DFT-PBE run on SrAu₂Si₂ (I4/mmm) finished: magnetic moment per formula unit = 0.00 μB
DFT-r2SCAN run on Sc16Co24Ir7Ag (C2/m) finished: magnetic moment per formula unit = 0.00 μB